With LDA, we obtain for L12 PtNi3 a volume of the conventional unit cell (Z = 1) of 45.24 Å³.
Calculations on K6SrO4 (space group P-43m, #215) with r²SCAN yield a volume of the conventional unit cell of 261.7 Å³, a number of formula units Z of 1 and a volume per atom of 23.79 Å³.
With r2SCAN+rVV10, we obtain for Tl2TiO3 (space group P2_1/m, #11) a volume of the conventional unit cell of 215.4 Å³ and a number of atoms in the cell of 12.
With r2SCAN+U, we obtain for Ti7RuSi8O28 (space group P1, #1) a volume of the conventional unit cell (44 atoms) of 487.5 Å³.